Computed values

We ran r2SCAN shifted to the HSE06 gap on As4MgSi2Zn [I-4, no. 82] and found that its calculated absorption onset relative to the band gap is 0.28 eV, its E_onset (direct absorption, α = 10/μm) is 2.71 eV, its direct absorption coefficient at 589 nm is 1.1 per μm and its theoretical maximum power conversion efficiency of a 0.5 μm thick solar cell from direct absorption is 18.6 %.

We ran r2SCAN+rVV10 on CdSnP2 (110) [I-42d] on a ZnSnAs2 (110) [I-42d] substrate (remark: not checked against measurements) and found that its valence band offset Ev(CdSnP2) − Ev(ZnSnAs2) is -0.39 eV and its conduction band offset Ec(CdSnP2) − Ec(ZnSnAs2) is 0.17 eV.

We ran r2SCAN+rVV10 on Ag3Sn (100) [Pmmn] deposited on Cu3Al (001) [Pmmn] and found that its separation work is 2.24 J/m2, its shortest distance across the interface is 2.57 Å and its contact potential difference V_CPD is -0.310 eV.

When intermetallic SrNiIn4(110) [Cmcm, no. 63] (4.3 Å thick film) is calculated with r2SCAN (remark: doubtful), the density of states within about 0.2 eV of the Fermi energy is 0.667 states/eV per atom.

We ran r2SCAN+U on AgCuMnCl6 (silver copper manganese chloride) [C2/c, no. 15] and found that its m(Ag) is -0.09 μ_B, its m(Cu) is 0.58 μ_B and its m(Mn) is 3.97 μ_B.

We ran r2SCAN on C3Nb4S [P6_3/mmc, no. 194] and found that its closest Nb–C contact distance is 2.19 Å and its closest Nb–S contact distance is 2.60 Å.

When SrCdAsI [R-3m] is calculated with rVV10, the formation energy per atom is -1.15 eV atom⁻¹.

We ran r2SCAN on BaRh2IrGa4 [R-3m] and found that its DOS at the Fermi level (SOC included) is 0.42 per eV per atom.

We ran r2SCAN on Dy5Au2Sb (dysprosium gold antimonide) [I4/mcm, no. 140] and found that its average QTAIM atomic volume of Dy is 20.2 Å^3, its average QTAIM atomic volume of Au is 33.1 Å^3 and its average QTAIM atomic volume of Sb is 41.1 Å^3.

When BiIrO4 (bismuth iridium oxide) [C2/c, no. 15] is calculated with r2SCAN, the average phonon frequency of the Bi atoms is 103 cm-1, the average phonon frequency of the Ir atoms is 198 cm-1 and the average phonon frequency of the O atoms is 432 cm-1.

When the point defect Cr_{Sn} in LiNbO3-type O3SnZn (growth conditions most conducive to defect formation) is calculated with r2SCAN with HSE06 band edges, the formation energy at the VBM for charge state +2 is -1.65 eV and the formation energy at the VBM for charge state -1 is 3.17 eV.

When Mg2CdZnSe4 [Pmn21] is calculated with r2SCAN, the net spin moment is 0.00 μB/atom.

We ran r2SCAN+rVV10 with HSE06 band edges on the point defect C_{P} in AsBaCaMgP [Cmc2_1, no. 36] and found that its ZPL position for electron capture by a center of charge 0 is 0.67 eV, its reorganization energy for electron capture by the q = 0 defect is 0.33 eV, its mean phonon energy ħω for electron capture at q = 0 is 24 meV, its HR factor S, lower limit (e⁻ capture, charge state 0) is 13.6, its classical electron capture barrier ΔEb (initial charge 0) is 0.08 eV and its PL peak position for radiative electron capture by the 0 charge state is 0.34 eV.

We ran r2SCAN+rVV10 with HSE06 band edges on Sn on Ba's site in Ba3SnTeS4 [Cmcm] (site 4c at 0 0.05 0.25) (remark: further charges may be stable; From another starting structure this defect rearranged the whole cell, so a lower form exists, its energies are upper limits, and its levels may be wrong) and found that its number of unpaired electrons (q = +2) is 0.00, its number of unpaired electrons (q = +1) is 1 and its number of unpaired electrons (q = 0) is 0.00.

When non-crystalline Al30.7Si9.7O47.6N11.9 is calculated with r2SCAN+rVV10 (remark: a learned potential made the glass), the material density is 3.022 g/cm³, the Young modulus is 158.960 GPa, the mean cationic coordination number ⟨CN⟩ is 4.376, the average bond distance is 1.797 Å and the ΔE_form is -2.746 eV atom⁻¹.

We ran r2SCANh on Cu12O16P3Sb [P3m1, no. 156] and found that its net spin moment is 0.00 μB/atom.

When CaPt2InSi (calcium platinum indium silicide) [P4/nmm, no. 129] is calculated with r2SCAN, the closest Pt–Si contact distance is 2.32 Å, the closest Pt–In contact distance is 2.79 Å and the closest Ca–Pt contact distance is 3.20 Å.

When the point defect Mg_{Al} in Ca2Al2O5 (calcium aluminum oxide) [Fmmm, no. 69] (at (x, y, z) = (0.32, 0, 0), Wyckoff 8g) is calculated with r2SCAN with HSE06 band edges (remark: further charges may be stable), the spectral width of the emission at T = 300 K (e⁻ capture, initial q = 0) is 0.69 eV.

When CoTiF6 (cobalt titanium fluoride) [R-3, no. 148] is calculated with r2SCAN+U, the ΔE_hull is 0.0 meV/atom and the D_calc is 3.50 g/cm³.

When Gd4RhCd [F-43m] is calculated with r2SCAN, the average net Bader charge per Gd atom is 0.89 e, the average net Bader charge per Rh atom is -2.27 e and the average net Bader charge per Cd atom is -1.27 e.

When LiAgO (lithium silver oxide) [I4/mmm, no. 139] is calculated with r2SCAN shifted to the HSE06 gap, the calculated absorption onset relative to the band gap is 0.99 eV, the E_onset (direct absorption, α = 10/μm) is 3.86 eV, the direct absorption coefficient at 589 nm is 0.00 per μm and the theoretical maximum power conversion efficiency of a 0.5 μm thick solar cell from direct absorption is 1.7 %.

When intermetallic Sc5Au4Zn [P4/mmm, no. 123] is calculated with r2SCAN, the modulus of elasticity in shear is 44.1 GPa, the Young modulus is 116 GPa, the transverse contraction ratio is 0.32, the D_calc is 9.33 g/cm³, the hydrostatic bulk modulus is 108 GPa and the elastic anisotropy (universal index) is 0.65.

When the point defect V_{S}⁰ (site 6 of 6) in HfS3SnTe [Cm, no. 8] (supercell size: 24 atoms) is calculated with rVV10, the density of states within about 0.4 eV of the Fermi energy is 0.401 states/eV per atom.

When LaPt4B (lanthanum platinum boride) [P6/mmm, no. 191] is calculated with r2SCAN, the net spin moment is 0.00 μB/atom.

When intermetallic Yb6Cu23 [Fm-3m, no. 225] is calculated with r2SCAN, the V/N is 14.9 Å³ per atom.

When intermetallic BaHg2 [P6/mmm, no. 191] is calculated with r2SCAN, the Drude plasma frequency is 4.15 eV, the √⟨v_F²⟩ is 4.94 ×10⁵ m/s, the ρ·λ is 16.8 ×10⁻¹⁶ Ω m², the minimum plasma frequency is 3.95 eV, the Drude plasma energy (maximum over directions) is 4.25 eV and the ρλ along the most favorable axis is 16.2 ×10⁻¹⁶ Ω m².

When intermetallic Ti2Fe3Ir [P6_3/mmc, no. 194] is calculated with r2SCAN+SOC, the orbital moment per Fe atom (M ∥ c) is 0.068 μ_B and the orbital moment μL of Fe for spins parallel to the a axis is 0.088 μ_B.

We ran r2SCAN+rVV10 on BrClO2Sb2 [P4mm, no. 99] and found that its ΔE_hull is 31 meV/atom, its atomization energy per atom is 3.55 eV atom⁻¹, its D_calc is 5.77 g/cm³ and its energy of formation including the spin-orbit interaction is -1.189 eV atom⁻¹.

We ran r2SCAN on BeFPSr [P4/nmm, no. 129] and found that its Be quadrupolar coupling constant CQ (absolute value) is 0.024 MHz, its highest Be NQR frequency is 0.012 MHz, its Vzz at the P nucleus is -1.70 ×10²¹ V/m², its EFG asymmetry parameter η at the P site is 0.00, its Vzz at the F nucleus is 2.29 ×10²¹ V/m² and its EFG asymmetry parameter η at the F site is 0.00.

We ran r2SCAN+rVV10 on C2H7AsO2 [C2/c, no. 15] and found that its occupation n_2p per C atom is 3.5, its band center ε_2p − E_VBM of occupied C states is -3.85 eV, its occupation n_1s per H atom is 0.6, its band center ε_1s − E_VBM of occupied H states is -5.06 eV, its occupation n_4s per As atom is 0.8 and its band center ε_4s − E_VBM of occupied As states is -9.26 eV.

When intermetallic Ru3Ir [Pmmn, no. 59] is calculated with r2SCAN, the g(EF) is 0.76 per eV per atom.

When BaCo2O4 (barium cobalt oxide) [Pmmn, no. 59] is calculated with r2SCAN+U, the average net Bader charge per Ba atom is 1.58 e, the average net Bader charge per Co atom is 1.48 e and the average net Bader charge per O atom is -1.13 e.